Q: What does PET-OMat-S (machine-learned potential) give for MoMnAs (P42/mmc, no. 131)?
A: The energy relative to the F-43m order is 179.3 meV/atom.